Task: estimate the PET-OMat-S (machine-learned potential) result for SbSc$_{3}$Te$_{2}$ (C2/c).
Answer: cell volume V 615.8 Å³, number of formula units Z 4 and volume per atom 25.66 Å³